Computed values

AgZnBi (C2/m), neutral Ag on the Bi site, periodic cell with 24 atoms by PBEsol (remark: doubtful: a reported test of magnetic order or of stability may not show what is said of it) -> average displacement of first-nearest-neighbor atoms away from the defect site -0.213 angstrom, largest displacement of a host atom 1.345 angstrom